When Na2SrP4O12 (P4/nbm) is calculated with r2SCAN meta-GGA, the hole mass (in the ab plane) is 3.1 m_e and the hole mass (along c) is 2.0 m_e.

We ran r2SCAN+U+rVV10 on RbPbMnBr₅ (C2/c, monoclinic) and found that its hole mass (at 3° from c) is 0.68 m_e, its hole mass (along b) is 8.7 m_e and its hole mass (at 3° from the normal to the bc plane) is 11 m_e.

When C₄H₈GeO₈ (P2₁/c, monoclinic) is calculated with r2SCAN+rVV10, the hole mass (at 5° from a) is 4.6 m_e, the hole mass (along b) is 12 m_e and the hole mass (at 5° from the normal to the ab plane) is 15 m_e.

We ran r2SCAN+rVV10 on SrNi(CN)₄·5H₂O (C2/m, monoclinic) and found that its hole mass (along c) is 0.91 m_e.

When La₃CrN₅ (I4/mcm, tetragonal) is calculated with r2SCAN meta-GGA, the hole mass (in the ab plane) is 0.68 m_e and the hole mass (along c) is 4.0 m_e.

When Cr(SH)S (Pnma) is calculated with r2SCAN meta-GGA, the hole mass (along b) is 0.75 m_e, the hole mass (along a) is 1.2 m_e and the hole mass (along c) is 1.6 m_e.

We ran r2SCAN+rVV10 on C24H22N8O8Zn (P-1) and found that its hole mass (along a) is 3.0 m_e.

When ZrVBr₆ (P3̄1m, trigonal) is calculated with r2SCAN+U+rVV10, the hole mass (in the ab plane) is 19 m_e.

We ran r2SCAN meta-GGA on Pb₂Cu₇(AsO₄)₆ (P1̄, triclinic) and found that its hole mass (at 13° from [101]) is 8.7 m_e and its hole mass (at 28° from the normal to the bc plane) is 18 m_e.

When CsRbSb₂O₄ (C2, monoclinic) is calculated with r2SCAN meta-GGA, the hole mass (along c) is 1.3 m_e, the hole mass (along b) is 16 m_e and the hole mass (normal to the bc plane) is 18 m_e.

We ran r2SCAN+rVV10 on FrNdZnSe3 (Cmcm) and found that its hole mass (along a) is 0.29 m_e, its hole mass (along c) is 3.8 m_e and its hole mass (along b) is 4.5 m_e.

We ran r2SCAN meta-GGA on Na₂Be₂F₇ (C2/m, monoclinic) and found that its hole mass (along b) is 5.1 m_e, its hole mass (at 3° from the normal to the ab plane) is 7.6 m_e and its hole mass (at 3° from a) is 23 m_e.

We ran r2SCAN meta-GGA on KSb(SO₄)₂ (P2₁/c, monoclinic) and found that its hole mass (at 13° from [101]) is 20 m_e, its hole mass (along b) is 23 m_e and its hole mass (at 24° from [10−1]) is 33 m_e.

We ran r2SCAN+U on CsLuNiO₃ (Cmcm, orthorhombic) and found that its hole mass (along c) is 1.8 m_e, its hole mass (along a) is 7.0 m_e and its hole mass (along b) is 14 m_e.

When CsInCl₂F₂ (P4/mmm, tetragonal) is calculated with r2SCAN+rVV10, the hole mass (in the ab plane) is 4.1 m_e and the hole mass (along c) is 20 m_e.

When TmInSnBr₆ (P312, trigonal) is calculated with r2SCAN+rVV10, the hole mass (in the ab plane) is 1.0 m_e and the hole mass (along c) is 3.1 m_e.

We ran r2SCAN+U on MnVO4·H2O (C2/c) and found that its hole mass (at 8° from [101]) is 3.1 m_e, its hole mass (along b) is 4.8 m_e and its hole mass (at 13° from [10−1]) is 14 m_e.

We ran r2SCAN meta-GGA on Nb-1212 (Sr₂GdCu₂NbO₈) (I4/mcm, tetragonal) and found that its hole mass (in the ab plane) is 0.43 m_e.

When SrAgSbSe₃ (P2₁/m, monoclinic) is calculated with r2SCAN+rVV10, the hole mass (along b) is 0.44 m_e and the hole mass (along a) is 3.2 m_e.

We ran r2SCAN meta-GGA on EuHBr (P4/nmm) and found that its hole mass (in the ab plane) is 36 m_e.

We ran r2SCAN+rVV10 on CsIn2Br3 (Pmc21) and found that its hole mass (along a) is 0.39 m_e, its hole mass (along c) is 0.75 m_e and its hole mass (along b) is 1.9 m_e.

When LiBaBO3 (P21/c) is calculated with r2SCAN meta-GGA, the hole mass (along b) is 2.0 m_e, the hole mass (at 13° from the normal to the ab plane) is 2.5 m_e and the hole mass (at 13° from a) is 24 m_e.

When Mn6(PO4)4·H2O (Cc) is calculated with r2SCAN+U, the hole mass (along b) is 5.5 m_e and the hole mass (at 4° from the normal to the bc plane) is 15 m_e.

When monoclinic MnSb2S4 (C2/m) is calculated with r2SCAN+rVV10, the hole mass (at 7° from a) is 0.54 m_e, the hole mass (along b) is 0.79 m_e and the hole mass (at 7° from the normal to the ab plane) is 1.6 m_e.